1. CuIn2Ge2N5 (space group Cmc21): PET-MAD, harmonic, at constant volume, on a structure that the potential relaxed and DFT didn't MLIP harmonic C$_{V}$(298 K) 183 J/(mol K)
2. V6PtAl (space group Pm-3): r2SCAN meta-GGA hull distance 37 meV/atom, cohesive energy (E$_{coh}$) 5.02 eV per atom, DOS at the Fermi level 1.04 per eV per atom, bare Sommerfeld coefficient 19.68 mJ/(mol K²), crystallographic density D$_{x}$ 8.04 g/cc, heat of formation with spin-orbit effects included -0.368 eV per atom
3. cubic La-Al compound La$_{7}$Al (space group Fm$\bar{3}$m): r2SCAN meta-GGA hull distance 74 meV/atom, cohesive energy (E$_{coh}$) 3.94 eV per atom, DOS at the Fermi level 1.09 per eV per atom, bare Sommerfeld coefficient 20.48 mJ/(mol K²), crystallographic density D$_{x}$ 6.26 g/cc
4. tetragonal Ba-Rh-Pt-Ga compound Ba$_{2}$RhPt$_{3}$Ga$_{4}$ (space group P$\bar{4}$m2): r2SCAN meta-GGA hull distance 40 meV/atom, cohesive energy (E$_{coh}$) 4.63 eV per atom, DOS at the Fermi level 0.38 per eV per atom, bare Sommerfeld coefficient 9.1 mJ/(mol K²), crystallographic density D$_{x}$ 9.97 g/cc, heat of formation with spin-orbit effects included -0.822 eV per atom
5. monoclinic Bi$_{2}$La$_{4}$AsN$_{2}$ (space group C2/m): r2SCAN+rVV10 hull distance 62 meV/atom, cohesive energy (E$_{coh}$) 5.23 eV per atom, DOS at the Fermi level 0.31 per eV per atom, bare Sommerfeld coefficient 6.48 mJ/(mol K²), crystallographic density D$_{x}$ 6.48 g/cc, heat of formation with spin-orbit effects included -1.390 eV per atom
6. monoclinic Sr$_{5}$As$_{2}$P$_{6}$ (space group C2/m): r2SCAN+rVV10 constant-volume heat capacity (Cv, 50 K) 92 J/(mol K), constant-volume heat capacity (Cv, 100 K) 191 J/(mol K), constant-volume heat capacity (Cv, 200 K) 272 J/(mol K), constant-volume heat capacity (Cv, 298 K) 298 J/(mol K), constant-volume heat capacity (Cv, 600 K) 317 J/(mol K), constant-volume heat capacity (Cv, 1000 K) 321 J/(mol K)
7. Zr27Ti26C54As (space group P-1), element: As: a learned potential, harmonic, on a structure that the potential relaxed and DFT didn't ω$_{upper}$/ω$_{lower}$ of the lowest phonon gap (MLIP, 1 if none) 1.08, zero-point energy from a machine-learned potential 76.1 meV/atom, MLIP vibrational entropy S$_{vib}$ at 298 K 1598 J/(mol K), arsenic phonon band centre from a machine-learned interatomic potential 97 1/cm, rms displacement of As along one axis at 298 K from a machine-learned potential 0.125 angstrom
8. tetragonal W-Ni-Ru compound W$_{2}$NiRu (space group P4/mmm): r2SCAN meta-GGA hull distance 70 meV/atom, cohesive energy (E$_{coh}$) 6.69 eV per atom, DOS at the Fermi level 0.56 per eV per atom, bare Sommerfeld coefficient 5.28 mJ/(mol K²), crystallographic density D$_{x}$ 15.77 g/cc, heat of formation with spin-orbit effects included 0.042 eV per atom